Simulation summary

According to r2SCAN+rVV10, alpha-Nb3Br8 has a phonon entropy Sph(50 K) of 47 J/(mol K), a phonon entropy Sph(100 K) of 141 J/(mol K), a phonon entropy Sph(200 K) of 292 J/(mol K), a phonon entropy Sph(298 K) of 393 J/(mol K), a phonon entropy Sph(600 K) of 579 J/(mol K) and a phonon entropy Sph(1000 K) of 717 J/(mol K).
At the r²SCAN level, AuInO2 (R-3m) shows a phonon entropy Sph(50 K) of 15.6 J/(mol K), a phonon entropy Sph(100 K) of 38.4 J/(mol K), a phonon entropy Sph(200 K) of 76.8 J/(mol K), a phonon entropy Sph(298 K) of 106.8 J/(mol K), a phonon entropy Sph(600 K) of 168.8 J/(mol K) and a phonon entropy Sph(1000 K) of 218.0 J/(mol K).
At the PBEsol+DMFT level, TiAsSe4 (P2/m) shows a linear specific heat coefficient γ of 6.504 mJ/(mol K²).
At the r²SCAN level, orthorhombic Cr-Rh-Pt compound CrRh3Pt2 (Cmmm) shows a hull distance of 68 meV per atom, a crystal binding energy relative to isolated atoms of 5.33 eV atom⁻¹, a DOS at the Fermi level of 1.19 per eV per atom, a bare Sommerfeld coefficient of 16.86 mJ/(mol K²), a density ρ of 14.73 g/cm³ and a formation energy with SOC of -0.140 eV atom⁻¹.
According to r²SCAN, tetragonal Ti-Ta-Ru compound Ti3TaRu2 (P4/mmm) has a hull distance of 28 meV per atom, a crystal binding energy relative to isolated atoms of 6.31 eV atom⁻¹, a DOS at the Fermi level of 0.68 per eV per atom, a bare Sommerfeld coefficient of 9.66 mJ/(mol K²), a density ρ of 9.46 g/cm³ and a formation energy with SOC of -0.550 eV atom⁻¹.
According to PBEsol+DMFT, CuAgPtNiAl4 (Pmmm) has a linear specific heat coefficient γ of 4.304 mJ/(mol K²).
According to r²SCAN, Ni3Zn2Ga (P-3m1) has a hull distance of 5 meV per atom, a crystal binding energy relative to isolated atoms of 3.60 eV atom⁻¹, a DOS at the Fermi level of 0.55 per eV per atom, a bare Sommerfeld coefficient of 7.80 mJ/(mol K²) and a density ρ of 8.92 g/cm³.
At the PET-MAD, harmonic, on a structure that the potential relaxed and DFT didn't level, orthorhombic gallium tin oxide (Ga2Sn2O5) (Pbcn) shows an edge ratio ν_high/ν_low of the lowest-lying vibrational band gap predicted by an ML potential (1 for a gapless spectrum) of 1, a vibrational zero-point energy calculated with a machine learning force field of 60.3 meV per atom and a vibrational entropy at 298 K from a machine-learning potential of 198.9 J/(mol K).
According to r2SCAN+rVV10, non-crystalline zirconium titanium aluminum hafnium oxide (Zr0.71Ti0.14Al0.09Hf0.06O1.955) (remark: a learned potential made the glass) has a vibrational contribution to the entropy at room temperature of 2.16 k_B per atom and a zero point energy EZP of 71.0 meV per atom.
At the r²SCAN level, YAP (YAlO3) shows a phonon entropy Sph(50 K) of 2.5 J/(mol K), a phonon entropy Sph(100 K) of 13.5 J/(mol K), a phonon entropy Sph(200 K) of 45.0 J/(mol K), a phonon entropy Sph(298 K) of 76.5 J/(mol K), a phonon entropy Sph(600 K) of 149.0 J/(mol K) and a phonon entropy Sph(1000 K) of 209.0 J/(mol K).
At the r²SCAN level, tetragonal Ga-Al compound GaAl3 (I4/mmm) shows a hull distance of 54 meV per atom, a crystal binding energy relative to isolated atoms of 3.35 eV atom⁻¹, a DOS at the Fermi level of 0.37 per eV per atom, a bare Sommerfeld coefficient of 3.44 mJ/(mol K²) and a density ρ of 3.87 g/cm³.
According to PBEsol+DMFT, the (11-20) surface plane of rhombohedral Co-Ni-Cu compound CoNi2Cu (R-3m) (3.7 Å film) has a linear specific heat coefficient γ of 146.56 mJ/(mol K²).